Simulation summary

We ran r²SCAN on Ba2AlGe (Amm2) and found that its states at the Fermi level per eV per atom of its element (Ba 5d) is 0.37, its states at the Fermi level per eV per atom of its element (Al 3p) is 0.34, its states at the Fermi level per eV per atom of its element (Ge 4s) is 0.002 and its states at the Fermi level per eV per atom of its element (Ge 4p) is 0.11.